Compound	Symmetry	Functional	Result	measured
Sc6SiAs2S3	C2/m	r2SCAN	shear modulus 64.2 GPa; Young's modulus 157 GPa; Poisson ratio 0.22; density 3.92 g/cm³; hydrostatic bulk modulus 93.1 GPa; universal anisotropy index 0.33	-
ordered In₀.₅Ga₀.₅N	Pmc2₁	r2SCAN	shear modulus 78.1 GPa; Young's modulus 202 GPa; Poisson ratio 0.30; density 6.61 g/cm³; hydrostatic bulk modulus 165 GPa; universal anisotropy index 0.12	-
Sc-Cu-Ga compound Sc₃Cu₄Ga₇	C2/m	r2SCAN	shear modulus 62.2 GPa; Young's modulus 156 GPa; Poisson ratio 0.26; density 6.65 g/cm³; hydrostatic bulk modulus 106 GPa; universal anisotropy index 0.23	-
Sr-Ca-Mg compound Sr₂Ca₃Mg₃	Immm	r2SCAN	shear modulus 10.6 GPa; Young's modulus 26.7 GPa; Poisson ratio 0.27; density 2.06 g/cm³; hydrostatic bulk modulus 19.0 GPa; universal anisotropy index 2.5	-
scandium rhodium germanide ScRh₆Ge₄	P6̄m2	r2SCAN	shear modulus 75.4 GPa; Young's modulus 201 GPa; Poisson ratio 0.33; density 9.55 g/cm³; hydrostatic bulk modulus 201 GPa; universal anisotropy index 0.18	-
La2Ru	Pnma	r2SCAN	shear modulus 18 GPa; Young's modulus 47 GPa	-
iridium indium boride Ir₂InB₂	I4/mmm	r2SCAN	shear modulus 73 GPa; Young's modulus 194.4 GPa	-
gold aluminum sulfide AuAlS₂	R3̄m	r²SCAN+rVV10	shear modulus 32 GPa; Young's modulus 86 GPa	-
ZnIn2GeN4	I-42m	r2SCAN	shear modulus 72.0 GPa; Young's modulus 187 GPa; Poisson ratio 0.30; density 6.57 g/cm³; hydrostatic bulk modulus 158 GPa; universal anisotropy index 1.0	-
Ti-Zn-Ga compound Ti₃Zn₂Ga	Cmmm	PBEsol	shear modulus 54 GPa; Young's modulus 142 GPa	-
Ca3Ni4As4	Immm	r2SCAN	shear modulus 45.1 GPa; Young's modulus 116 GPa; Poisson ratio 0.29; density 5.59 g/cm³; hydrostatic bulk modulus 88.3 GPa; universal anisotropy index 0.31	-
Ti-Nb-Pt compound TiNbPt₂	Cmmm	r2SCAN	shear modulus 108 GPa; Young's modulus 279 GPa; Poisson ratio 0.29; density 14 g/cm³; hydrostatic bulk modulus 226 GPa; universal anisotropy index 0.92	-
yttrium tantalum nitride YTaN₂	Pnma	r2SCAN	shear modulus 155 GPa; Young's modulus 380 GPa	-
strontium nickel nitride Sr₃Ni₇N₄	Immm	r2SCAN	shear modulus 43 GPa; Young's modulus 113 GPa	-
mercury manganese bromide Hg₂MnBr₆	P3̄1m	r²SCAN+rVV10	shear modulus 8 GPa; Young's modulus 21 GPa	-
Hf-Zr-Ru compound HfZr₅Ru₆	Immm	r2SCAN	shear modulus 91.5 GPa; Young's modulus 237 GPa; Poisson ratio 0.30; density 9.96 g/cm³; hydrostatic bulk modulus 194 GPa; universal anisotropy index 0.44	-
hafnium rhodium oxide Hf₃RhO	Cmcm	r2SCAN	shear modulus 85.5 GPa; Young's modulus 222 GPa; Poisson ratio 0.30; density 13.4 g/cm³; hydrostatic bulk modulus 181 GPa; universal anisotropy index 0.21	-
ytterbium manganese silicide YbMnSi	Pnma	r2SCAN	shear modulus 51.5 GPa; Young's modulus 123 GPa; Poisson ratio 0.20; density 7.41 g/cm³; hydrostatic bulk modulus 67.2 GPa; universal anisotropy index 0.54	-
LaCoBN	P4/nmm	r2SCAN	shear modulus 78.3 GPa; Young's modulus 204 GPa; Poisson ratio 0.30; density 7.24 g/cm³; hydrostatic bulk modulus 172 GPa; universal anisotropy index 0.29	-
Y-Ru-Ag compound Y₄RuAg₃	P4/mmm	r2SCAN	shear modulus 31.5 GPa; Young's modulus 83.5 GPa; Poisson ratio 0.33; density 7.14 g/cm³; hydrostatic bulk modulus 80.4 GPa; universal anisotropy index 0.13	-
lithium cadmium germanide Li₂CdGe	Fm3̄m	r2SCAN	shear modulus 17.0 GPa; Young's modulus 45.2 GPa; Poisson ratio 0.33; density 5.08 g/cm³; hydrostatic bulk modulus 45.1 GPa; universal anisotropy index 21	-
cadmium manganese sulfide CdMn₂S₃	Cc	r2SCAN	shear modulus 18 GPa; Young's modulus 48 GPa	-
Lu-Pd-Cu compound LuPd₂Cu₂	Cmmm	PBEsol	shear modulus 60 GPa; Young's modulus 158 GPa	-
CaBi2O4	C2/m	r²SCAN+rVV10	shear modulus 32.0 GPa; Young's modulus 80.6 GPa; Poisson ratio 0.26; density 7.33 g/cm³; hydrostatic bulk modulus 51.3 GPa; universal anisotropy index 1.3	-
Sr₂Pb₆La₄V₅S₂₂	P1̄	r²SCAN+rVV10	shear modulus 25 GPa; Young's modulus 66 GPa	-
C₂₀H₂₆MnN₄O₁₂S₂	P1̄	r²SCAN+rVV10	shear modulus 10.7 GPa; Young's modulus 28.4 GPa; Poisson ratio 0.32; density 1.80 g/cm³; hydrostatic bulk modulus 24.1 GPa; universal anisotropy index 2.9	-
Mg-In compound Mg₅In	Amm2	r2SCAN	shear modulus 18.2 GPa; Young's modulus 47.7 GPa; Poisson ratio 0.31; density 2.90 g/cm³; hydrostatic bulk modulus 42.2 GPa; universal anisotropy index 0.06	-
cesium oxide CsO₂	C2/m	r2SCAN	shear modulus 8.2 GPa; Young's modulus 21.7 GPa; Poisson ratio 0.32; density 3.88 g/cm³; hydrostatic bulk modulus 20.0 GPa; universal anisotropy index 3.3	CsO2 (C11a, I4/mmm): density = 3.77 g/cm³
Mg-Ni-Al compound MgNiAl₃	Pnma	r2SCAN	shear modulus 43.4 GPa; Young's modulus 112 GPa; Poisson ratio 0.29; density 3.36 g/cm³; hydrostatic bulk modulus 87.3 GPa; universal anisotropy index 0.60	-
Cu₂SiSe₃	Imm2	r²SCAN+rVV10	shear modulus 30 GPa; Young's modulus 80 GPa	-
silver magnesium cobalt fluoride AgMgCo₂F₈	Amm2	r²SCAN+U	shear modulus 24.0 GPa; Young's modulus 66.9 GPa; Poisson ratio 0.40; density 4.57 g/cm³; hydrostatic bulk modulus 106 GPa; universal anisotropy index 7.5	-
manganese tin sulfide MnSnS₃	Pnma	r²SCAN+rVV10	shear modulus 22.5 GPa; Young's modulus 56.1 GPa; Poisson ratio 0.25; density 4.45 g/cm³; hydrostatic bulk modulus 33.8 GPa; universal anisotropy index 1.5	-